formula, space group, functional, remark, total magnetic moment per atom [μ_B/atom], experiment
pyrite-type CdO2, -, r2SCAN+rVV10, -, 0.00, -
SrCuSi2O6, P4/m, r²SCAN, -, 0.00, -
Li2LaAs2, P-3m1, PBE, -, 0.00, -
Mg3Pd3SnSb2, I-4m2, PBEsol, -, 0.00, -
Cs2Cu3O4, R-3m, r²SCAN, the magnetic order is undecided, 0.33, -
As4Te3S3, P21/m, r2SCAN+rVV10, -, 0.00, -
PbMgTi2O6, R-3, r²SCAN, -, 0.00, -
SrRhAs, P213, r²SCAN, -, 0.00, -
CuHgSCl, Pmma, r2SCAN+D4, -, 0.00, -
NaLiCl2, Pmc21, r2SCAN+rVV10, -, 0.00, -
YMnO3, P21/m, r2SCAN+U+rVV10, -, 0.00, "YMnO3 (hexagonal, P63cm): saturation moment per atom 0.04 μB (in a saturating field, average per Mn over oxygen-deficient strained film on Al2O3 with coexisting ferromagnetic and antiferromagnetic regions, SQUID magnetometry)"
FeNbTe2, P3m1, r2SCAN+rVV10, -, 0.00, -
Na2CuCoF6, P21/c, r²SCAN, -, 0.20, -
Li2AuSb, F-43m, HSE06, -, 0.00, -
Se2Cl2, P2/c, r2SCAN+D4, -, 0.00, -
K7As3, Amm2, HSE06, -, 0.00, -
TaTe4, P4/mcc, r2SCAN+rVV10, -, 0.00, -
CaSn2Sb2Te, P4/nmm, r²SCAN, -, 0.00, -
LaCu2As2, I4/mmm, r²SCAN, -, 0.00, -
Co5Si2, P-3m1, r²SCAN, -, 0.91, -
Ca2BiIrO6, R-3, r²SCAN, -, 0.00, -
ordered Mg0.25Hg0.75Te, P-43m, r2SCAN+rVV10, -, 0.00, -
LuYCBr2, P3m1, HSE06+D3, -, 0.00, -
Cd3(BO3)As, P63/mmc, r²SCAN, -, 0.00, -
ferberite (FeWO4), -, PBE, -, 0.67, -
Rb2NaGdCl6, I4/m, r2SCAN+rVV10, the magnetic order is undecided, 0.70, -
Pd5Cu10Sn3, I4mm, PBEsol, -, 0.00, -
Ba2PbTeO6, I4/m, HSE06, -, 0.00, -
Cs2P4O11, C2, r²SCAN, -, 0.00, -
Sb3O6TeCl, Cm, r2SCAN+D3, -, 0.00, -
Pt2PbBi, P-6m2, r²SCAN, -, 0.00, -
Mn3ReN4, P-43m, r²SCAN, the magnetic order is undecided, 0.00, -